We ran DFT-r2SCAN on TiSiO4 (space group I41/a) (+3% uniaxial strain along [110]) (remark: doubtful) and found that its hole mass (harmonic mean over directions) is 1.429 m_e.
When R-3m YOF(0001) on R-3m GeSb2Te4(0001) is calculated with r²SCAN+rVV10 with HSE06 band edges, the valence offset (film less substrate) is -2.99 eV and the conduction offset (film less substrate) is 3.44 eV.
When CsVF6 (space group R-3m) is calculated with r²SCAN shifted to the HSE06 gap, the onset of direct absorption at 1 per μm is 5.25 eV, the theoretical onset above band gap is 0.15 eV, the onset of direct absorption at 10 per μm is 5.61 eV, the direct absorption at 589 nm is 0.00 per μm and the efficiency of an ideal solar cell 0.5 μm thick by direct absorption is 0.0 %.
We ran r²SCAN+rVV10 on SiBiP (space group P3m1) and found that its absorption of a small sphere in water (400 to 700 nm) is 12 μm²/μm³ and its absorption of a small sphere in water (700 to 1350 nm) is 11 μm²/μm³.
We ran r²SCAN shifted to the HSE06 gap on aluminogermanate sodalite Al₃Na₄Ge₃O₁₂I and found that its refractive index at long wavelengths is 1.58, its electronic permittivity is 2.48, its refractive index at 589 nm is 1.60, its Abbe number is 42, its onset of direct absorption at 1 per μm is 4.87 eV and its theoretical onset above band gap is 0.03 eV.
When Pb₂GeCdTe₄ (space group Cmmm) is calculated with PET-OMat-S (machine-learned potential), the shear modulus (Hill average) is 16.61 GPa, the Young's modulus (Hill average) is 43.87 GPa, the Poisson's ratio (Hill average) is 0.321, the longitudinal speed of sound in a polycrystal is 2.957 km/s, the transverse speed of sound in a polycrystal is 1.519 km/s and the elastic Debye temperature is 159.5 K.
When TiGeTe₄ (space group Cmc2₁) is calculated with DFT-HSE06, the theoretical band gap is 0.73 eV.
We ran DFT-r2SCAN on Ba5(PO4)3Cl (space group P63/m) and found that its energy above hull is 0.0 meV/atom, its cohesive energy is 5.81 eV/atom and its density is 4.75 g/cm³. When it is measured, the density is 4.83 g/cm³ (alforsite, apatite type).
We ran DFT-HSE06 on the point defect Oᵢ in TeSeO₄ (space group Cc) (remark: further charges may be stable) and found that its transition level above valence band (0/-2) is 1.61 eV and its transition level below conduction band (0/-2) is 2.58 eV.
When Ni₄SrO₈ (space group R3̄m) is calculated with r²SCANh, the magnetic moment is 0.00 μB per atom.
We ran HSE03 on GaNiW (space group P6̄2m) and found that its density of states within about 0.2 eV of the Fermi level is 0.764 states/eV per atom.
We ran r²SCAN+rVV10 with dielectric-dependent hybrid r²SCAN band edges on Si₃Ge (112) [diamond structure (110)] on top of ZnSiAs₂ (110) (remark: not checked against measurements) and found that its valence offset (film less substrate) is 0.37 eV and its conduction offset (film less substrate) is -0.60 eV.